First-principles data

We ran r²SCAN+rVV10 on Ta3Pd2PtIn3 (P-62m) and found that its cell volume (9 atoms) is 157.3 Å³.
We ran PBE+U on Ru4Co3CuO12 (Im-3) and found that its cell volume is 418.4 Å³ and its number of atoms in the cell is 40.